Computed values

| Crystal | Symmetry | Case | Method | Remark | Result |
|---|---|---|---|---|---|
| RuTlOCl4 | C2/m | sheet, 1 layer | rVV10 | doubtful | cleavage energy Ecl 0.37 J/m^2 |
| barium gold antimonide (Ba2AuSb3) | Fmmm | - | r2SCAN+rVV10 | - | plasma energy ħω_p 2.37 eV; rms Fermi velocity ⟨v_F²⟩^(1/2) 4.82 ×10⁵ m/s; bulk resistivity × electron mean free path 45.7 ×10⁻¹⁶ Ω m²; plasma frequency along the direction where it is lowest 1.35 eV; ωp,max 3.04 eV; ρλ product along the best axis 31.7 ×10⁻¹⁶ Ω m² |